Calculated properties

Ti6Al2N (Fm-3m) | LDA | volume of the conventional unit cell (Z = 4) 516.7 Å³
TaWMo2N2 (P2_1/m, No. 11) | SevenNet-0 (machine-learned potential) | unit cell volume (Z = 2) 148.6 Å³
CaGa2Al (Pnma) | SevenNet-0 (machine-learned potential) | volume of the unit cell 345.2 Å³ | number of atoms in the cell 16
SrLa2InN (P4/mmm, No. 123) | r²SCAN | unit cell volume 138.6 Å³ | number of formula units Z 1 | volume per atom 27.71 Å³
Cr4Te5Se3 (R3, No. 146) | r2SCAN+rVV10 | unit-cell volume (hexagonal axes) 815.5 Å³ | number of formula units Z 3
Ti5Ir3Ga2 (P3m1, No. 156) | PBEsol | volume of the unit cell 151.8 Å³ | number of atoms in the cell 10 | volume per atom 15.18 Å³
K3NaAg2Te3 (Amm2, No. 38) | HSE06 | unit-cell volume (Z = 2) 547.8 Å³
Ca3ZnO4 (Pm-3m) | rigid-ion Morse (force field) | unit-cell volume 102.5 Å³ | number of atoms in the cell 8
MoBr2Cl (C2/c, No. 15) | r2SCAN+U+rVV10 | volume of the conventional unit cell (Z = 4) 407.7 Å³ | volume per atom 25.48 Å³
PtAu3Al8 (Pm-3m, No. 221) | rMS-RPBEl | volume of the conventional unit cell 217.2 Å³ | number of atoms in the cell 12
Ag2GaO4 (I4_1/a, No. 88) | PBEsol | cell volume 316.4 Å³ | number of formula units Z 4 | volume per atom 11.30 Å³
GeSi (P-6m2, No. 187) | r2SCAN+rVV10 | conventional cell volume 169.9 Å³ | number of formula units Z 4